Computed values

compound  symmetry  functional  remark  result
ordered Rb1.5K0.5MgCl4  No. 164  HSE06 hybrid DFT  -  computed smallest direct band-gap energy E_g,dir 6.23 eV; bandgap calculated with spin–orbit coupling (SOC) 6.19 eV
RbGaAl2As2Te2  I-4m2  HSE06+D3  -  computed smallest direct band-gap energy E_g,dir 1.96 eV; bandgap calculated with spin–orbit coupling (SOC) 1.75 eV; crystal density 4.71 g/cm³; energy above the lowest-energy combination of other phases 41 meV atom⁻¹
KLi2TiCl6  No. 2  HSE06 hybrid DFT  -  computed smallest direct band-gap energy E_g,dir 2.72 eV
Tb3NiAlO7  No. 173  r2SCAN+U  4f levels left out  computed smallest direct band-gap energy E_g,dir 4.29 eV
SrZnOSe  No. 36  r2SCAN meta-GGA  -  computed smallest direct band-gap energy E_g,dir 2.63 eV
InNbO3  R-3  HSE06 hybrid DFT  -  computed smallest direct band-gap energy E_g,dir 2.05 eV; bandgap calculated with spin–orbit coupling (SOC) 1.53 eV
pyrite-type ZnS2  -  HSE06 hybrid DFT  -  computed smallest direct band-gap energy E_g,dir 2.94 eV; crystal density 4.06 g/cm³; energy above the lowest-energy combination of other phases 158 meV atom⁻¹
Ca2LaTaN4  No. 31  HSE06 hybrid DFT  -  computed smallest direct band-gap energy E_g,dir 3.20 eV; bandgap calculated with spin–orbit coupling (SOC) 3.19 eV; computed minimum direct band gap with spin-orbit coupling 3.19 eV
Li3Al2RhO6  No. 12  r2SCAN meta-GGA  -  computed smallest direct band-gap energy E_g,dir 2.95 eV
CdZnBe3S5  No. 1  HSE06 hybrid DFT  -  computed smallest direct band-gap energy E_g,dir 4.48 eV
Ga4SnTe7  No. 7  HSE06 hybrid DFT  -  computed smallest direct band-gap energy E_g,dir 1.79 eV; bandgap calculated with spin–orbit coupling (SOC) 1.49 eV; computed minimum direct band gap with spin-orbit coupling 1.57 eV
LiAsO3  R3c  HSE06 hybrid DFT  -  computed smallest direct band-gap energy E_g,dir 3.43 eV; bandgap calculated with spin–orbit coupling (SOC) 3.33 eV